Calculated properties

## BiIrSe in P2_13, No. 198
r2SCAN meta-GGA results
E_above_hull: 0.0 meV atom⁻¹
E_coh: 4.30 eV per atom
ρ_calc: 12.49 g/cm³
spin-orbit-corrected formation energy per atom: -0.275 eV per atom
lab value: density = 12.82 g/cm³ (pyrite type, 298 K, ordered, X-ray density)

## Ag(111) on In2O3(01−12) (corundum structure)
r²SCAN+rVV10 results
interfacial separation: 2.21 Å

## La2Rh2PtSi3 in Amm2
r2SCAN meta-GGA results
L*: 72
a*: 4
CIELAB b*: 5
CIELAB chroma C*: 6

## Mg2ZnSeS2 in Cmc2_1, No. 36
r2SCAN meta-GGA results
Frohlich constant for electrons: 0.739
e⁻ polaron binding energy: 33 meV
polaron-renormalized electron effective mass: 0.27 mₑ
Fröhlich coupling constant α for holes: 1.85
polaron binding energy Ep (holes): 85 meV
hole-polaron mass m_pol: 2.2 mₑ

## YAu2Al2 in I4/mmm
HSE06 hybrid DFT results
remark: without LO-TO splitting
highest Γ-point phonon frequency: 309 cm-1

## LiTlPaTe3 in P21/m
r²SCAN+rVV10 results
E_above_hull: 30 meV atom⁻¹
E_coh: 3.95 eV per atom
ρ_calc: 6.76 g/cm³
spin-orbit-corrected formation energy per atom: -0.863 eV per atom

## ordered Cd0.5Zn0.5Te in I-42d, No. 122
r²SCAN + spin-orbit coupling results
a-axis electrical conductivity per relaxation time σ/τ of the undoped material at 900 K: 0.0021 ×10¹⁸ per Ω m s
ratio of c-axis electrical conductivity to relaxation time at 900 K without doping: 0.0021 ×10¹⁸ per Ω m s

## Cu3Au(111) on NaTaO3(120) (orthorhombic perovskite structure)
r²SCAN+rVV10 with HSE06 band edges results
φBn: 0.25 eV

## zinc hexafluorostannate in R-3, No. 148
r2SCAN meta-GGA results
phonon free energy at 50 K: 52 meV atom⁻¹
phonon free energy at 100 K: 49 meV atom⁻¹
phonon free energy at 200 K: 37 meV atom⁻¹
phonon free energy at 298 K: 15 meV atom⁻¹
phonon free energy at 600 K: -89 meV atom⁻¹
phonon free energy at 1000 K: -285 meV atom⁻¹

## amorphous Al51Si49 oxynitride with 37% N
r2SCAN meta-GGA results
remark: a learned potential made the glass
low-frequency dielectric constant: 7.405

## Ca2LuRuO6 in P4/mmm, No. 123
DFT (PBEsol) results
net magnetization: 0.2 μ_B/atom

## VWAsP in Pmn2_1, No. 31, (100) surface, d_slab = 9.8 Å
r²SCAN+SOC results
work function: 4.5 eV

## CaVO2 in R-3m, temperature: 300
HSE06 hybrid DFT results
4ph share of the total scattering rate of heat-carrying phonons at 300 K (HSE06 phonon BTE): 5.5 %
Λ at κ_cum/κL = 0.5 (HSE06 phonon BTE, 300 K): 47.3 nm

## ordered BeS0.5Se0.5 in I-42d, No. 122, 8 GPa
DFT (PBEsol) results
softest optical mode frequency at q = 0 (negative if unstable): 154.8 cm-1
mean electronic dielectric constant ε∞: 5.948
directionally averaged long-wavelength refractive index: 2.439
signed birefringence (nε − nω): 0.001

## europium(II) metaborate in Pbcn, No. 60
r2SCAN meta-GGA results
Eu a-axis RMS displacement at 298 K: 0.085 Å
rms displacement of Eu along the b axis at 298 K: 0.084 Å
√⟨u_c²⟩ of Eu at 298 K: 0.097 Å
B a-axis RMS displacement at 298 K: 0.078 Å
rms displacement of B along the b axis at 298 K: 0.071 Å
√⟨u_c²⟩ of B at 298 K: 0.123 Å

## BaPd(SO4)2 in C2/m, No. 12, vacant Ba site
r²SCAN with HSE06 band edges results
remark: further charges may be stable
E_ZPL (electron capture, initial charge -1): 1.08 eV
relaxation energy for electron capture in charge state -1: 0.54 eV
avg. phonon energy (e⁻ capture at q = -1): 104 meV
lower bound to the Huang-Rhys S factor for electron capture at a centre in charge state -1: 5.2
classical barrier for nonradiative electron capture in the -1 charge state: 0.13 eV

## SrBiCr2O6 in P1, No. 1
HSE06 hybrid DFT results
calculated smallest direct band-gap energy Eg,dir: 1.80 eV
calculated band gap in the presence of spin-orbit coupling: 1.66 eV

## PdIrF6 in R-3, No. 148
r2SCAN meta-GGA results
gravimetric heat capacity at constant volume (298 K): 0.403 J/(g K)

## Ag2Zn2TeO6 in C2/m, at 8 GPa
TPSSh results
calculated E_gap: 1.4 eV

## VRh6Al in P4/mmm, No. 123
r2SCAN meta-GGA results
formation energy per atom: -0.5 eV per atom

## MnNiPt6 in P4/mmm
r2SCAN meta-GGA results
Ni–Pt nearest-neighbor distance: 2.73 Å
smallest platinum–platinum separation d_min: 2.73 Å
Mn–Pt nearest-neighbor distance: 2.74 Å

## sulfur in C2/c, No. 15
the Bethe-Salpeter equation for an X-ray absorption spectrum (on r²SCAN's bands) results
remark: at one of S's 8 sites
BSE absorption cross-section at the first S K-edge peak: 0.68 Mb

## β-iron(II) sulfate, (110) surface, O-terminated, with O beneath, from the bulk band edges
r²SCAN+U results
VBM depth below vacuum: 7.1 eV

## Ba2YScS5 in Cmc2_1, No. 36
r²SCAN+rVV10 and r²SCAN results
remark: signs depend on the cell's orientation
piezoelectric coefficient d15: 8.4 pC/N
piezoelectric coefficient d24: 2.5 pC/N
piezoelectric coefficient d31: -1.1 pC/N
piezoelectric coefficient d32: 0.9 pC/N
piezoelectric coefficient d33: 4.0 pC/N